Co₃IrNi₄ [P4/mmm, tetragonal] by r2SCAN -> unit cell volume 90.30 Å³, number of atoms in the cell 8, volume per atom 11.29 Å³
TiCu₃ [P6₃/mmc, hexagonal] by PET-OMAD-S (machine-learned potential) -> unit cell volume 100.9 Å³, number of formula units Z 2, volume per atom 12.61 Å³
BaTaO₃ [Pm-3m, cubic] by SevenNet-0 (machine-learned potential) -> unit cell volume (5 atoms) 70.89 Å³
pyrophosphoryl fluoride [C2/c, monoclinic] by r2SCAN -> unit cell volume (36 atoms) 542.5 Å³